Calculated properties

Within DFT-HSE06, CaReF6 (R-3, No. 148) ((11-20)-plane biaxial strain: +2%) is found to have a lowest zone-center optical phonon frequency (negative if imaginary) of 23.36 1/cm.
SrRh2As2 (I4/mmm, No. 139) (uniaxial [001] strain of +2.4%) was studied in DFT-PBEsol, where its lowest zone-center optical phonon frequency (negative if imaginary) equals 95.22 1/cm.
Within DFT-PBEsol, ScRuCo2C (P4/mmm, No. 123) ((001)-plane biaxial strain: +1%) is found to have a lowest zone-center optical phonon frequency (negative if imaginary) of 162.0 1/cm.
Na3YP2O8 (C2/m, No. 12) was studied in DFT-r2SCAN, where its lowest zone-center optical phonon frequency (negative if imaginary) equals 45.55 1/cm, its ⟨ε_∞⟩ equals 2.592 and its orientationally averaged refractive index in the long-wavelength limit equals 1.610.